intermetallic ZrTa₃Mn₄ (space group Im-3m, No. 229); r²SCAN; cell volume V (16 atoms): 232.0 Å³; volume per atom: 14.50 Å³
Pt₄S₃SeTe₄ (space group P3m1, No. 156); vdW-DF2; cell volume V: 309.5 Å³; number of formula units Z: 1
K₂TaI₆ (potassium tantalum iodide) (space group Fm-3m, No. 225); MACE-MPA-0 (machine-learned potential); cell volume V: 1515 Å³; number of formula units Z: 4
o-P₂O₅; r²SCAN; cell volume V (56 atoms): 708.4 Å³